Calculated properties

When Ti4IrRh3As4 (space group No. 215) is calculated with DFT (r2SCAN), the unit cell volume is 202.4 Å³ and the number of formula units Z is 1.
When tetragonal LaC2 is calculated with DFT (LDA), the unit cell volume is 97.35 Å³ and the number of atoms in the cell is 6.
We ran DFT (r2SCAN) on SrPdGe3 (space group No. 42) and found that its unit cell volume (20 atoms) is 413.5 Å³.
When epsilon-Co (space group No. 213) is calculated with DFT (r2SCAN), the unit cell volume (20 atoms) is 218.2 Å³.
When Li2MgSi (space group No. 225) is calculated with DFT (r2SCAN), the unit cell volume (Z = 4) is 242.7 Å³.
When HfV2Se6 (space group No. 12) is calculated with rev-vdW-DF2, the unit cell volume is 386.9 Å³ and the number of formula units Z is 2.
When Cs2TlAgBr6 (space group Fm-3m) is calculated with rev-vdW-DF2, the unit cell volume is 1376 Å³, the number of formula units Z is 4 and the volume per atom is 34.39 Å³.
When kappa-phase Zr9Mo4Ni is calculated with DFT (r2SCAN), the unit cell volume (Z = 2) is 565.3 Å³ and the volume per atom is 20.19 Å³.
We ran hybrid DFT (HSE06) on OsBe2Si (space group No. 216) and found that its unit cell volume is 173.6 Å³ and its number of formula units Z is 4.
We ran SevenNet-0 (machine-learned potential) on CsLiZrF6 (space group No. 149) and found that its unit cell volume is 175.9 Å³ and its number of atoms in the cell is 9.
We ran DFT (LDA) on Ti2GaP3 (space group P-6m2) and found that its unit cell volume is 91.58 Å³ and its number of formula units Z is 1.
We ran PET-OMat-S (machine-learned potential) on BaPb7Zn4S12 (space group No. 6) and found that its unit cell volume (Z = 1) is 600.0 Å³.
We ran DFT (PBEsol) on Sn3Ge2Pb7 (space group No. 8) and found that its unit cell volume (24 atoms) is 873.6 Å³.
We ran SevenNet-l3i5+D3(BJ) (machine-learned potential) on BiOF (space group R-3m) and found that its unit cell volume (hexagonal axes, Z = 6) is 277.6 Å³.
When YScTe2 (space group No. 164) is calculated with r2SCAN+rVV10, the unit cell volume (Z = 1) is 109.3 Å³.
When TiBeB (space group No. 194) is calculated with DFT (r2SCAN), the unit cell volume is 58.14 Å³, the number of formula units Z is 2 and the volume per atom is 9.690 Å³.
When Ag3InF6 (space group No. 14) is calculated with r2SCAN+rVV10, the unit cell volume is 286.6 Å³ and the number of formula units Z is 2.
When InAuSb2 (space group No. 156) is calculated with DFT (PBE), the unit cell volume (Z = 1) is 131.2 Å³.
When CoGe (space group No. 164) is calculated with DFT (PBEsol), the unit cell volume is 82.59 Å³ and the number of atoms in the cell is 6.
When pyrite-type MnTe2 is calculated with SCAN, the unit cell volume (12 atoms) is 326.2 Å³.
We ran DFT (PBEsol) on ordered PbSnS1.5Se0.5 (space group No. 6) and found that its unit cell volume (8 atoms) is 202.2 Å³.
When ordered Ga0.5Al0.5N (space group No. 26) is calculated with DFT (PBEsol), the unit cell volume is 87.44 Å³, the number of atoms in the cell is 8 and the volume per atom is 10.93 Å³.
When ordered Cd0.75Zn0.25S (space group No. 166) is calculated with PET-MAD-S 1.6 (machine-learned potential), the unit cell volume (hexagonal axes) is 459.8 Å³ and the number of atoms in the cell is 24.
We ran DFT (PBEsol) on ZrSiC2 (space group P63mc) and found that its unit cell volume is 105.1 Å³ and its number of formula units Z is 2.
When TcAs (space group P213) is calculated with DFT (r2SCAN), the unit cell volume (8 atoms) is 122.7 Å³ and the volume per atom is 15.34 Å³.
When VO2F (space group No. 9) is calculated with DFT (r2SCAN), the unit cell volume (16 atoms) is 194.9 Å³.
When MoPd3Se8 (space group No. 148) is calculated with DFT (PBEsol), the unit cell volume (hexagonal axes, Z = 3) is 688.3 Å³ and the volume per atom is 19.12 Å³.
When TiRu2MoN4 (space group P3m1) is calculated with DFT (r2SCAN), the unit cell volume (8 atoms) is 81.07 Å³ and the volume per atom is 10.13 Å³.
When B2 PdLi is calculated with TM, the unit cell volume is 25.37 Å³ and the number of atoms in the cell is 2.
We ran hybrid DFT (HSE06) on orthorhombic Ca2Ge and found that its unit cell volume (12 atoms) is 338.4 Å³ and its volume per atom is 28.20 Å³.
We ran rev-vdW-DF2 on Sb2ScAlO6 (space group No. 25) and found that its unit cell volume (10 atoms) is 127.7 Å³.
When Ba2SrRuS6 (space group No. 148) is calculated with MACE-MPA-0 (machine-learned potential) (remark: not the ground state), the unit cell volume (hexagonal axes) is 792.5 Å³ and the number of formula units Z is 3.